Calculated properties

At the PBE+D3 level, LiInO2 [I41/amd] (+1% biaxial strain in the (001) plane) (remark: doubtful) shows a directionally averaged hole effective mass (harmonic mean) of 1.391 mₑ.
According to optB88-vdW, B1 calcium monoselenide (ε_[001] = +0.75%, uniaxial) has a directionally averaged hole effective mass (harmonic mean) of 0.397 mₑ, an E_strained − E_unstrained of 0.492 meV atom⁻¹ and an applied uniaxial stress (σ > 0 for tension) of 0.794 GPa.
According to AM05, rutile tin(IV) oxide [P42/mnm, No. 136] (+0.75% equibiaxial strain in (001)) (remark: doubtful: the gap is so narrow that the bands may be inverted) has a directionally averaged hole effective mass (harmonic mean) of 1.480 mₑ.
At the PBE level, zinc-blende aluminium arsenide (-0.8% equibiaxial strain in (111)) shows a directionally averaged hole effective mass (harmonic mean) of 0.243 mₑ.